First-principles data

GeS2 in Cc was studied in r2SCAN+rVV10, where its formation energy with respect to competing phases equals 205 meV atom⁻¹.

Within r2SCAN, orthorhombic Ga3Ni6GeAs2 in Pmn21, No. 31 is found to have a formation energy with respect to competing phases of 31 meV atom⁻¹ and a Fermi-level density of states of 0.30 per eV per atom.

monoclinic VO2F·H2O in Pc, No. 7 was studied in r2SCAN+rVV10, where its formation energy with respect to competing phases equals 5 meV atom⁻¹.

monoclinic Sn3O4F4 in P2/c, No. 13 was studied in r2SCAN+rVV10, where its formation energy with respect to competing phases equals 42 meV atom⁻¹.